Calculated properties

compound & space group & functional & remark & a-axis lattice thermal conductivity κ_lat at 300 K (r2SCAN+U, phonon BTE) [W/m-K] & lattice thermal conductivity along the b axis at 300 K (BTE, r2SCAN+U) [W/m-K] & phonon thermal conductivity in the c direction at 300 K from the BTE with r2SCAN+U force constants [W/m-K] & largest eigenvalue of κ_lat (r2SCAN+U, phonon BTE, T = 300 K) [W/m-K] & average lattice thermal conductivity of the isotopically pure crystal at 300 K (BTE, r2SCAN+U) [W/m-K] \\
\hline
orthorhombic tin vanadium oxide SnVO4 & Cmmm, no. 65 & r2SCAN+U & without scattering by spins & 22.47 & 16.48 & 28.31 & 28.31 & 22.83 \\
orthorhombic magnesium cobalt vanadium oxide Mg2CoV2O8 & Cmce, no. 64 & r2SCAN+U & without scattering by spins & 8.28 & 7.14 & 8.37 & 8.37 & 7.95 \\